Simulation summary

formula; symmetry; case; theory; result
BiCaNa; P6_3/mmc, no. 194; temperature: 300, doping: 20; PBE; "electron conductivity effective mass m*_c (n = 10²⁰ cm⁻³, T = 300 K) 0.46 mₑ; Fermi surface complexity factor at room temperature for an electron concentration of 10²⁰ cm⁻³ 4.7; best-axis power factor S²σ at optimal electron doping at room temperature for a relaxation time of 10 fs 14.1 μW/(cm K²); conductivity effective mass at a hole concentration of 10²⁰ cm⁻³ and 300 K 0.27 mₑ; p-type N_v*K* at room temperature and a carrier density of 10²⁰ cm⁻³ 2.5; p-type PF_max (best axis, 300 K, τ = 10 fs) 11.5 μW/(cm K²)"
In3K; Fm-3m, no. 225; (110) face, 5.4 Å thick; MACE-MPA-0 (machine-learned potential); specific surface energy 0.12 J/m2